Calculated properties

a calculation of masses (PBEsol's bands fitted to HSE06's, without spin-orbit coupling) gives the strontium magnesium antimonide SrMg2Sb2 (P-3m1) an assured DOS mass md* for electrons from HSE06 of 1.06 m_0.

a calculation of masses (PBEsol's bands fitted to HSE06's, without spin-orbit coupling) gives AlSiTe (R-3m) an assured DOS mass md* for electrons from HSE06 of 2.35 m_0.